- Mo8 Ta2 W1 [No. 12]: r2SCAN average volume of tantalum atoms by Bader partitioning 15.5 Å^3, average volume of tungsten atoms by Bader partitioning 16.9 Å^3, average volume of molybdenum atoms by Bader partitioning 16.1 Å^3
- full-Heusler Ni2TiIn: PET-OMat (a learned potential that was trained on PBE), at its own relaxed structure and not DFT's volume 14 Å^3/atom
- SrLa2S2F4 [I4/mmm], electrons: r²SCAN + spin-orbit coupling 900 K Seebeck coefficient when doped to 1e+18 carriers per cubic centimeter -591 μV K⁻¹, 900 K Seebeck coefficient when doped to 1e+19 carriers per cubic centimeter -393 μV K⁻¹, 900 K Seebeck coefficient when doped to 1e+20 carriers per cubic centimeter -198 μV K⁻¹, 900 K Seebeck coefficient when doped to 1e+21 carriers per cubic centimeter -39 μV K⁻¹
- ScAl3 (scandium trialuminide) [No. 166]: r2SCAN ρ(300 K) 14 μΩ·cm